DFT results

formula, symmetry, method, net magnetic moment [μB per formula unit]
Fe1 I1 O1, "P2/c, monoclinic", AK13, 0.00
lacunar spinel AlV4S8, "F-43m, cubic", optB86b-vdW, 0.99